* monoclinic HfO2, tungsten–lanthanum defect pair (W_Hf–La_Hf): DFT-HSE06 (remark: shallow levels aren't counted) highest charge state in which the defect is stable 2 e